Calculated properties

Co3Ga2Mn [P2/m] | r²SCAN (remark: another spin order may be lower) | total magnetic moment: 5.65 μB/formula unit
FeNO2Sr [P4/mmm] | PBE+U (remark: another spin order may be lower) | total magnetic moment: 3.00 μB/formula unit
C2Hf2N2ScZr [R3m] | r²SCAN | total magnetic moment: 0.00 μB/formula unit
Ag8O27Ru8 [P-4m2] | r2SCAN+U (remark: the magnetic order is undecided) | total magnetic moment: 18.02 μB/formula unit
MnS4Sr2 [I4/mmm] | PBEsol (remark: another spin order may be lower) | total magnetic moment: 3.18 μB/formula unit
scheelite-type AsO4Sm | r²SCAN (remark: other calculations of this phase find no net moment) | total magnetic moment: 5.00 μB/formula unit
PSY2 [R-3m] | r²SCAN | total magnetic moment: 0.00 μB/formula unit
Au3RhZr2 [P4mm] | r²SCAN | total magnetic moment: 0.00 μB/formula unit